Compound, Symmetry, Theory, Result
silver gallium selenide, P3m1, r²SCAN, volume of the conventional unit cell 87.61 Å³; number of atoms in the cell 4; volume per atom 21.90 Å³
vanadium rhodium silicide V12RhSi3, Pmmm, r²SCAN, volume of the conventional unit cell (16 atoms) 206.7 Å³
Na3BSe3, P21/c, HSE, volume of the conventional unit cell (28 atoms) 660.2 Å³
zinc metavanadate, C2, GGA-PBE, volume of the conventional unit cell (Z = 2) 253.4 Å³; volume per atom 14.08 Å³
Y2GeS, I-42d, GGA-PBEsol, volume of the conventional unit cell (16 atoms) 488.0 Å³; volume per atom 30.50 Å³
Ni11Fe4S16, I-42m, r²SCAN, volume of the conventional unit cell 1070 Å³; number of atoms in the cell 62
Na2LaBiSe3S, Pm, r²SCAN, volume of the conventional unit cell 216.0 Å³; number of atoms in the cell 8; volume per atom 27.00 Å³
yttrium ruthenium cadmium hydride YRuCdH6, F-43m, r²SCAN, volume of the conventional unit cell 337.7 Å³; number of atoms in the cell 36
potassium tetracyanocadmate, Fd-3m, vdW-DF-cx, volume of the conventional unit cell 2144 Å³; number of atoms in the cell 88
LaInGe, P-6m2, GGA-PBE, volume of the conventional unit cell 79.53 Å³; number of formula units Z 1; volume per atom 26.51 Å³
TiFeP, Pnma, GGA-PBEsol, volume of the conventional unit cell 142.7 Å³; number of atoms in the cell 12
Ba-Sr-Ir compound Ba8Sr6Ir, R-3, PET-OMAD-S (machine-learned potential), volume of the conventional unit cell (hexagonal axes) 2411 Å³; number of formula units Z 3
hafnium tungsten nitride Hf2WN3, I4/mmm, r²SCAN, volume of the conventional unit cell 134.1 Å³; number of atoms in the cell 12; volume per atom 11.17 Å³
rubidium potassium terbium fluoride Rb2KTbF6, P21/c, r²SCAN, volume of the conventional unit cell 397.8 Å³; number of formula units Z 2
manganese metasilicate, R-3, HISS, volume of the conventional unit cell (hexagonal axes) 280.7 Å³; number of formula units Z 6; volume per atom 9.357 Å³
L21 MgNi2Sb, -, r²SCAN, volume of the conventional unit cell 228.2 Å³; number of atoms in the cell 16
PdPb2, I4/mcm, GGA-PBE, volume of the conventional unit cell 290.9 Å³; number of atoms in the cell 12
strontium palladium arsenide SrPdAs, Cmcm, HSE, volume of the conventional unit cell 285.3 Å³; number of formula units Z 4; volume per atom 23.77 Å³
magnesium aluminum silicide MgAlSi, P4/nmm, r²SCAN, volume of the conventional unit cell 106.5 Å³; number of atoms in the cell 6
InSb2S4Cl, C2/m, HSEsol, volume of the conventional unit cell (Z = 4) 768.0 Å³
Bi2ScO4I, P4/mmm, r2SCAN+rVV10, volume of the conventional unit cell (Z = 1) 137.8 Å³; volume per atom 17.23 Å³
LiCdBO3, P-6, r²SCAN, volume of the conventional unit cell (18 atoms) 194.6 Å³; volume per atom 10.81 Å³
Hf-Ta-Co-Ni compound HfTaCoNi, Amm2, r2SCAN+rVV10, volume of the conventional unit cell 118.4 Å³; number of formula units Z 2
Rb-Cd-Pb compound Rb2CdPb, Cmcm, SevenNet-l3i5 (machine-learned potential), volume of the conventional unit cell (Z = 4) 710.8 Å³; volume per atom 44.43 Å³